Computed values

AgZn2GaSe4 (I-42m), +1.2% uniaxial strain along [110] by GGA-PBEsol (remark: without LO-TO splitting) → highest optical phonon frequency at Γ 245 1/cm
orthorhombic TlBaO₂Br (Cmcm, No. 63) by r2SCAN shifted to the HSE06 gap → na(589 nm) 2.01, refractive index at 589 nm for light polarized along b 2.22, refractive index nc at 589 nm 1.98
wurtzite AlN (P6₃mc, No. 186), C–Ca defect pair (C(N)–Ca(Al)) by HSE (remark: C_N–Ca_Al(+4) may not be converged) → metastable transition level ε(+4/+3) measured from the VBM 1.13 eV, metastable transition level ε(+4/+3) measured down from the CBM 4.47 eV
BaSrSn4 (F-43m) by r²SCAN → optical absorption per unit volume of a small spherical particle in water between 400 and 700 nm 22 μm²/μm³, optical absorption per unit volume of a small spherical particle in water between 700 and 1350 nm 2.6 μm²/μm³